Calculations on Sn3Si5 [Cmm2, no. 35] with DFT-PBEsol yield a unit cell volume of 398.2 Å³ and a number of formula units Z of 2. Calculations on CaPuPd2P2 [P-3m1, no. 164] with DFT-r2SCAN yield a unit cell volume (6 atoms) of 116.9 Å³. With DFT-PBEsol, we obtain for nitratine (NaNO3) a unit cell volume (hexagonal axes, 30 atoms) of 372.2 Å³. Calculations on MgPd4Al3 [P4/mmm, no. 123] with DFT-r2SCAN yield a unit cell volume of 116.2 Å³ and a number of formula units Z of 1. With SevenNet-l3i5 (machine-learned potential), we obtain for HfTiTaN3 [P3m1, no. 156] a unit cell volume of 64.50 Å³ and a number of formula units Z of 1. With SevenNet-0+D3(BJ) (machine-learned potential), we obtain for WSSe [P3m1, no. 156] a unit cell volume (Z = 4) of 224.8 Å³. With DFT-PBEsol, we obtain for zinc-blende SnC [F-43m, no. 216] a unit cell volume of 127.6 Å³ and a number of atoms in the cell of 8. Calculations on Sc3In2N5 [I4/mmm, no. 139] with DFT-PBEsol yield a unit cell volume of 234.1 Å³, a number of atoms in the cell of 20 and a volume per atom of 11.70 Å³. With rev-vdW-DF2, we obtain for CaGeTeSe [P2/m] a unit cell volume of 222.8 Å³, a number of formula units Z of 2 and a volume per atom of 27.85 Å³. Calculations on BaI2 [I4/mmm, no. 139] with PET-OMat-S+D3(BJ) (machine-learned potential) yield a unit cell volume of 280.4 Å³ and a number of atoms in the cell of 6. Calculations on LiRhSe2 [R-3m, no. 166] with PET-OMAD-S (machine-learned potential) yield a unit cell volume (hexagonal axes, 12 atoms) of 212.2 Å³. With SG4, we obtain for AgPd7Al8 [Cm] a unit cell volume of 487.5 Å³ and a number of atoms in the cell of 32. Calculations on Ba3InO [Pm-3m, no. 221] with DFT-r2SCAN yield a unit cell volume (Z = 1) of 166.7 Å³. Calculations on ThNi [Cmcm, no. 63] with DFT-r2SCAN yield a unit cell volume (8 atoms) of 172.4 Å³. With PET-OMat-S (machine-learned potential), we obtain for Hf5Zr3S4 [Cm, no. 8] a unit cell volume (24 atoms) of 475.3 Å³. Calculations on KB6 [Pm-3m, no. 221] with rVV10 yield a unit cell volume of 74.76 Å³, a number of formula units Z of 1 and a volume per atom of 10.68 Å³. Calculations on Cu2In2STe3 [C2, no. 5] with PBEsol0+SOC yield a unit cell volume (16 atoms) of 431.5 Å³. With r2SCAN+SOC, we obtain for Pd2AuSn2 [P3m1, no. 156] a unit cell volume of 97.31 Å³ and a number of atoms in the cell of 5. With DFT-r2SCAN, we obtain for NbN [I4_1md, no. 109] a unit cell volume of 86.94 Å³ and a number of atoms in the cell of 8. With DFT-PBEsol, we obtain for Sc3PtGa3Si2 [P-62m, no. 189] a unit cell volume of 149.4 Å³ and a number of formula units Z of 1. With DFT-PBE, we obtain for La6Y3Ni [Cmcm, no. 63] a unit cell volume (40 atoms) of 1314 Å³. Calculations on Sr8Au2Sn [C2/m, no. 12] with DFT-r2SCAN yield a unit cell volume (Z = 2) of 858.0 Å³. With DFT-r2SCAN, we obtain for HfTaC2 [P4/mmm, no. 123] a unit cell volume (4 atoms) of 46.85 Å³. With DFT-r2SCAN, we obtain for MgZr3Tc2 [P4/mmm, no. 123] a unit cell volume of 116.9 Å³ and a number of formula units Z of 1. With r2SCAN+D4, we obtain for In4GaP3Sb2 [R3m] a unit cell volume (hexagonal axes) of 838.1 Å³ and a number of formula units Z of 3. Calculations on Mo4IrRhNi2 [P4/mmm, no. 123] with HSEsol yield a unit cell volume (Z = 1) of 106.6 Å³. With r2SCAN+rVV10, we obtain for Bi3MgO6 [R-3, no. 148] a unit cell volume (hexagonal axes, 60 atoms) of 896.4 Å³. Calculations on Cd2SSe [P3m1] with DFT-PBEsol yield a unit cell volume of 105.1 Å³ and a number of formula units Z of 1. Calculations on CuCoPdO4 [Imma] with r2SCAN+U yield a unit cell volume of 286.4 Å³, a number of formula units Z of 4 and a volume per atom of 10.23 Å³. With PET-OMat-S (machine-learned potential), we obtain for CuFeCoSn2 [Pmma] a unit cell volume (10 atoms) of 157.3 Å³. Calculations on TiPtNi2 [Cmcm, no. 63] with SOGGA11 yield a unit cell volume of 215.9 Å³ and a number of atoms in the cell of 16. With DFT-r2SCAN, we obtain for CaZnHf2N4 [P3m1, no. 156] a unit cell volume (72 atoms) of 901.4 Å³.